monoclinic ordered AgTe<sub>0.5</sub>S<sub>1.5</sub> (Cc), conduction electrons by r2SCAN+SOC => thermopower S with 1e+18 carriers/cm³ at 900 K -701 uV/K, thermopower S with 1e+19 carriers/cm³ at 900 K -503 uV/K, thermopower S with 1e+20 carriers/cm³ at 900 K -307 uV/K, thermopower S with 1e+21 carriers/cm³ at 900 K -122 uV/K
rhombohedral ordered Ga<sub>1.5</sub>Al<sub>0.5</sub>O<sub>3</sub> (R-3), conduction electrons by HSE06+SOC => thermopower S with 1e+18 carriers/cm³ at 900 K -481 uV/K, thermopower S with 1e+19 carriers/cm³ at 900 K -286 uV/K, thermopower S with 1e+20 carriers/cm³ at 900 K -116 uV/K
Zr2Ni2InBi (I-42d), holes by r2SCAN+SOC (remark: The undoped crystal's own electrons and holes change the coefficient by 10 μV/K or more up to 10¹⁹ per cm³ at 600 K and up to 10²⁰ at 900 K, and the second set's often at heavier doping and lower temperature too. Those values, of which some even have their sign reversed, hang on the gap, and on giving electrons and holes the same relaxation time. HSE06 gives these bands a gap of 0.50 eV) => thermopower S with 1e+18 carriers/cm³ at 900 K -151 uV/K, thermopower S with 1e+19 carriers/cm³ at 900 K -55 uV/K, thermopower S with 1e+20 carriers/cm³ at 900 K 313 uV/K, thermopower S with 1e+21 carriers/cm³ at 900 K 182 uV/K
double perovskite ScCa<sub>2</sub>SbO<sub>6</sub>, conduction electrons by HSE06+SOC => thermopower S with 1e+18 carriers/cm³ at 900 K -681 uV/K, thermopower S with 1e+19 carriers/cm³ at 900 K -484 uV/K, thermopower S with 1e+20 carriers/cm³ at 900 K -293 uV/K, thermopower S with 1e+21 carriers/cm³ at 900 K -132 uV/K
Te3SeO8 (P-1), electrons by r2SCAN+SOC => thermopower S with 1e+18 carriers/cm³ at 900 K -732 uV/K, thermopower S with 1e+19 carriers/cm³ at 900 K -534 uV/K, thermopower S with 1e+20 carriers/cm³ at 900 K -336 uV/K, thermopower S with 1e+21 carriers/cm³ at 900 K -147 uV/K
α-quartz beryllium difluoride (P3<sub>1</sub>21), conduction electrons by HSE06+SOC => thermopower S with 1e+18 carriers/cm³ at 900 K -580 uV/K, thermopower S with 1e+19 carriers/cm³ at 900 K -383 uV/K, thermopower S with 1e+20 carriers/cm³ at 900 K -194 uV/K
tetragonal Ag<sub>2</sub>BaSiSe<sub>4</sub> (I-42m), positive charge carriers (holes) by r2SCAN+SOC (remark: The undoped crystal's own electrons and holes change the coefficient by 10 μV/K or more up to 10¹⁸ per cm³ at 900 K, and the second set's often at heavier doping and lower temperature too. Those values hang on the gap, and on giving electrons and holes the same relaxation time. r2SCAN usually makes a gap too narrow. HSE06 gives these bands a gap of 1.21 eV) => thermopower S with 1e+18 carriers/cm³ at 900 K 404 uV/K, thermopower S with 1e+19 carriers/cm³ at 900 K 341 uV/K, thermopower S with 1e+20 carriers/cm³ at 900 K 164 uV/K, thermopower S with 1e+21 carriers/cm³ at 900 K 79 uV/K
rhombohedral GaScO<sub>3</sub> (R-3), positive charge carriers (holes) by r2SCAN+SOC => thermopower S with 1e+18 carriers/cm³ at 900 K 896 uV/K, thermopower S with 1e+19 carriers/cm³ at 900 K 698 uV/K, thermopower S with 1e+20 carriers/cm³ at 900 K 500 uV/K, thermopower S with 1e+21 carriers/cm³ at 900 K 302 uV/K
orthorhombic Ga<sub>2</sub>S<sub>3</sub> (digallium trisulfide) (Imm2), conduction electrons by r2SCAN+SOC => thermopower S with 1e+18 carriers/cm³ at 900 K -509 uV/K, thermopower S with 1e+19 carriers/cm³ at 900 K -317 uV/K, thermopower S with 1e+20 carriers/cm³ at 900 K -173 uV/K
monoclinic Pt<sub>4</sub>SrAs<sub>6</sub> (C2/c), conduction electrons by r2SCAN+SOC (remark: The undoped crystal's own electrons and holes change the coefficient by 10 μV/K or more up to 10¹⁹ per cm³ at 600 K and up to 10¹⁹ at 900 K, and the second set's often at heavier doping and lower temperature too. Those values hang on the gap, and on giving electrons and holes the same relaxation time. r2SCAN usually makes a gap too narrow. HSE06 gives these bands a gap of 0.49 eV) => thermopower S with 1e+18 carriers/cm³ at 900 K -71 uV/K, thermopower S with 1e+19 carriers/cm³ at 900 K -141 uV/K, thermopower S with 1e+20 carriers/cm³ at 900 K -181 uV/K, thermopower S with 1e+21 carriers/cm³ at 900 K -59 uV/K
monoclinic Rb<sub>2</sub>GeSe<sub>3</sub> (C2/m), conduction electrons by r2SCAN+SOC => thermopower S with 1e+18 carriers/cm³ at 900 K -658 uV/K, thermopower S with 1e+19 carriers/cm³ at 900 K -460 uV/K, thermopower S with 1e+20 carriers/cm³ at 900 K -265 uV/K, thermopower S with 1e+21 carriers/cm³ at 900 K -87 uV/K
hexagonal SrAs<sub>2</sub>O<sub>6</sub> (P6<sub>3</sub>/mcm), conduction electrons by HSE06+SOC => thermopower S with 1e+18 carriers/cm³ at 900 K -542 uV/K, thermopower S with 1e+19 carriers/cm³ at 900 K -346 uV/K, thermopower S with 1e+20 carriers/cm³ at 900 K -164 uV/K